Computed values

At the N12 level, Zr3SnN (Cmcm) shows a density of states within about 0.2 eV of the Fermi energy of 0.464 states/eV per atom.
At the HSE06 hybrid DFT level, In2PSb (P-4m2) (at 3 GPa) shows a density of states within about 0.2 eV of the Fermi energy of 0.333 states/eV per atom and an average vF of 11.38 10⁵ m/s.
According to r2SCAN meta-GGA, PtAg5 (#123) has a density of states within about 0.2 eV of the Fermi energy of 0.310 states/eV per atom, a polarization-averaged intraband plasma energy of 7.446 eV, an intraband plasma frequency ωp (E ∥ ab) of 7.746 eV, a ħω_p,c of 6.806 eV, a ρ0λ averaged over transport directions of 9.976 10⁻¹⁶ Ω m² and a (ρλ)_ab of 8.928 10⁻¹⁶ Ω m².
At the HSE06 hybrid DFT level, LaIrGaSi (#63) shows a density of states within about 0.2 eV of the Fermi energy of 0.502 states/eV per atom, a G_VRH of 26.67 GPa, a VRH Young's modulus of 74.10 GPa, a Poisson's ratio νH in the Hill approximation of 0.389, a polycrystalline longitudinal sound velocity of 4.091 km s⁻¹ and a transverse wave speed cT in a polycrystalline solid of 1.742 km s⁻¹.
According to DFT (PBEsol), the RuRhAlSi (110) surface (#216) (6.2 Å film) has a density of states within about 0.2 eV of the Fermi energy of 0.545 states/eV per atom.
According to SCAN, YScCu2 (#225) has a density of states within about 0.2 eV of the Fermi energy of 0.580 states/eV per atom and an average vF of 5.039 10⁵ m/s.
At the r2SCAN+SOC level, HfZrIn (#129) (-1.2% biaxial strain in the (110) plane) shows a density of states within about 0.2 eV of the Fermi energy of 0.815 states/eV per atom.
According to TPSS, L12 Ni3In has a density of states within about 0.2 eV of the Fermi energy of 0.873 states/eV per atom, an average vF of 2.585 10⁵ m/s, an electron spin polarization in an energy window around EF of -58.85 % and a maximum local spin moment of 0.280 μ_B.
At the PBEsol+SOC level, TiMo5Ge2 (#115) (at 12 GPa) shows a density of states within about 0.2 eV of the Fermi energy of 0.449 states/eV per atom.
According to WC, TaNbPd (#129) has a density of states within about 0.2 eV of the Fermi energy of 0.779 states/eV per atom.
According to DFT (PBEsol), NiAgIr3 (#8) has a density of states within about 0.2 eV of the Fermi energy of 1.254 states/eV per atom.
At the DFT-LDA level, hexagonal close-packed Li shows a density of states within about 0.2 eV of the Fermi energy of 0.489 states/eV per atom and an average vF of 7.469 10⁵ m/s.
At the MS-PBEl level, HfTaCu (#129) shows a density of states within about 0.2 eV of the Fermi energy of 0.794 states/eV per atom.
According to SG4, Tl2AsBi (#122) (+2.4% biaxial strain in the (110) plane, other dimensions held) has a density of states within about 0.2 eV of the Fermi energy of 0.206 states/eV per atom.
At the HISS level, the Mg3Pd2In (110) surface (#123) (8.7 Å film) shows a density of states within about 0.2 eV of the Fermi energy of 0.345 states/eV per atom.
At the HSE06 hybrid DFT level, the Mg4PdZn2 (0001) surface (#166) (21.6 Å film) shows a density of states within about 0.2 eV of the Fermi energy of 0.297 states/eV per atom.
According to r2SCAN meta-GGA, full-Heusler MnCo2Al (+1.6% biaxial strain in the (110) plane, other dimensions held) has a density of states within about 0.2 eV of the Fermi energy of 0.588 states/eV per atom, an average vF of 1.790 10⁵ m/s, an electron spin polarization in an energy window around EF of 27.43 % and a maximum local spin moment of 2.835 μ_B.
At the HSE06+D3(BJ) level, InGaSe2Te (#8) shows a density of states within about 0.2 eV of the Fermi energy of 0.066 states/eV per atom.
At the DFT-LDA level, TiCoC2 (#129) shows a density of states within about 0.2 eV of the Fermi energy of 0.567 states/eV per atom.
At the DFT (PBEsol) level, Co5Al (#123) shows a density of states within about 0.2 eV of the Fermi energy of 1.073 states/eV per atom, an electron spin polarization in an energy window around EF of -64.71 %, a G_VRH of 92.07 GPa, a VRH Young's modulus of 241.5 GPa, an elastic stiffness coefficient c11 of 354.6 GPa and an elastic stiffness coefficient c12 of 80.35 GPa.
At the DFT-LDA level, TaS2 (#166) (at 1.5 GPa) shows a density of states within about 0.2 eV of the Fermi energy of 0.523 states/eV per atom.
According to r2SCAN+D3(BJ), ZnY2Cu2 (P4/mbm) (remark: doubtful) has a density of states within about 0.2 eV of the Fermi energy of 0.753 states/eV per atom.
According to DFT (PBEsol), YHf2Al4 (#139) (+1.6% biaxial strain in the (001) plane, other dimensions held) has a density of states within about 0.2 eV of the Fermi energy of 0.834 states/eV per atom, a strain energy Es of 7.401 meV atom⁻¹ and a mean in-plane stress σ∥ (positive = tensile) of 3.681 GPa.
At the DFT (PBEsol) level, W3Ir5 (#38) shows a density of states within about 0.2 eV of the Fermi energy of 0.560 states/eV per atom, a G_VRH of 217.6 GPa, a VRH Young's modulus of 546.7 GPa, a Poisson's ratio νH in the Hill approximation of 0.256, a polycrystalline longitudinal sound velocity of 5.538 km s⁻¹ and a transverse wave speed cT in a polycrystalline solid of 3.170 km s⁻¹.
According to HSE06 hybrid DFT, MnP-type NiSi (Pnma) (+3.6% shear strain between [001] and [100]) has a density of states within about 0.2 eV of the Fermi energy of 0.184 states/eV per atom.
At the DFT-LDA level, CrPt6As (P4/mmm) shows a density of states within about 0.2 eV of the Fermi energy of 1.158 states/eV per atom, an electron spin polarization in an energy window around EF of 37.48 % and a maximum local spin moment of 2.553 μ_B.
At the optB86b-vdW level, a (110)-oriented slab of TiRu2Ge (about 8 Å thick) shows a density of states within about 0.2 eV of the Fermi energy of 0.555 states/eV per atom.
At the HSE06 hybrid DFT level, La2Ir4GaSi3 (#115) shows a density of states within about 0.2 eV of the Fermi energy of 0.482 states/eV per atom.
At the MGGAC level, Hf2Ti2O (#123) (+1% uniaxial strain along [110]) shows a density of states within about 0.2 eV of the Fermi energy of 0.632 states/eV per atom.
According to DFT-LDA, In2GaPBi2 (P3m1) has a density of states within about 0.2 eV of the Fermi energy of 0.144 states/eV per atom.
According to HSE06 hybrid DFT, Sc2HfVO (#123) (remark: not the ground state) has a density of states within about 0.2 eV of the Fermi energy of 0.496 states/eV per atom, an electron spin polarization in an energy window around EF of -37.48 % and a maximum local spin moment of 2.700 μ_B.
According to r2SCAN meta-GGA, Pt4MgGa5 (#8) (+1% uniaxial strain along [001]) has a density of states within about 0.2 eV of the Fermi energy of 0.244 states/eV per atom, a strain energy Es of 0.630 meV atom⁻¹ and a longitudinal stress in uniaxial tension (+) or compression (−) of 1.238 GPa.